compound, space group, theory, weighted surface energy of the Wulff shape [J/m2], surface area fraction of the dominant form on the equilibrium crystal shape [%], equilibrium morphology flatness, equilibrium crystal shape (ECS) elongation, equilibrium morphology sphericity, formation energy of a 5 nm nanoparticle [eV/atom]
orthorhombic CdTe (cadmium(II) telluride), Pnnm, r2SCAN+rVV10, 0.34, 28, 1.13, 1.15, 0.91, -0.398